DFT results

* AlAu10Ca2Ga [No. 115]: PET-OMAD-S (machine-learned potential) cell volume 257.9 Å³, number of formula units Z 1
* MgSe2Sn [No. 166]: r2SCAN+rVV10 cell volume (hexagonal axes) 286.7 Å³, number of formula units Z 3, volume per atom 23.89 Å³
* orthorhombic perovskite sodium metatantalate [No. 62]: GGA-PBEsol cell volume (Z = 4) 235.7 Å³
* lithium calcium orthophosphate (LiCaPO4) [No. 159]: GGA-PBEsol cell volume 488.0 Å³, number of atoms in the cell 42, volume per atom 11.62 Å³
* Mn3Ni2O8 [No. 31]: r2SCAN+U cell volume (26 atoms) 259.5 Å³
* Ag3InAl2Se6 [I212121]: HSE06 hybrid DFT cell volume (Z = 4) 1242 Å³
* BaSi2O2N2 [Pbcn]: r2SCAN meta-GGA cell volume 371.6 Å³, number of formula units Z 4
* Sn2Se3S [Cm]: r2SCAN+rVV10 cell volume 306.9 Å³, number of atoms in the cell 12, volume per atom 25.58 Å³
* α-gallium sesquioxide: SevenNet-l3i5 (machine-learned potential) cell volume (hexagonal axes, Z = 6) 302.0 Å³
* wurtzite cadmium monoxide [No. 186]: GGA-PBEsol cell volume (4 atoms) 65.18 Å³
* HgSeTe2Zn2 [No. 119]: DFT-LDA cell volume 322.6 Å³, number of formula units Z 2, volume per atom 26.88 Å³
* CaIr2Zn3 [No. 191]: r2SCAN meta-GGA cell volume 308.0 Å³, number of atoms in the cell 18